r2SCAN+rVV10 gives Sr3Ge2O3Te3 [R3m] a volumetric mass density of 5.20 g/cc, a ΔE vs. competing phases of -13 meV/atom and a cohesive energy (E_coh) of 4.67 eV per atom.
time-dependent LDA predicts that NaICl6 [R-3] has a main EELS peak energy (TDDFT) of 20.4 eV.
WC predicts that cesium auride (CsAu) [Pm3̄m, #221] (-1.2% equibiaxial strain in (110)) has a calculated direct gap Eg,dir of 1.033 eV.
vdW-DF-cx gives tin monoselenide (SnSe) [P3̄m1, #164] a volumetric mass density of 5.70 g/cc, a ΔE vs. competing phases of 125 meV/atom and a N(EF) of 0.15 per eV per atom. Experiment gives SnSe (orthorhombic distorted rock salt, Pnma) a density of 6.18 g/cm³ (300 K).
WC predicts that palladium diarsenide (PdAs₂) [Pa3̄, #205] has a DOS within ~0.4 eV of EF of 0.262 states/eV per atom.
r2SCAN gives monoclinic BaBiO3 [C2/m] a conduction-band effective mass of 0.27 mₑ.
r2SCAN+U, with Eu³⁺ and U = 5 eV gives Eu4B2O9 [P-1] (U: 5, valence: 3) a band gap calculated using r²SCAN+U with explicit 4f electrons of 2.31 eV.
r2SCAN+rVV10, from the optical spectrum gives Zr₂PCl₂ [R3̄m, #166] (wavelength: 633, thickness: 10) a Drude plasma frequency of 4.33 eV.
PET-MAD-S 1.6 (machine-learned potential) predicts that InScY₂N₄ [R3̄m, #166] has an atomic volume of 13 Å³/atom.
r2SCAN gives AlLaSi [I4₁md, #109] a bulk modulus B0 of 82 GPa.
r2SCAN+rVV10 gives Nb₆TaC [Cm, #8] a formation enthalpy of -0.2 eV per atom.
r2SCAN predicts that Fe₃Sc₂Ge [P6₃/mmc, #194] has a largest atom-resolved magnetic moment of 2.47 Bohr magnetons, a μ0M of 0.00 T, an absolute spin polarisation at the Fermi level of 0.0 % and an energy by which FM order is favored over the best competing order of -43 meV per magnetic atom.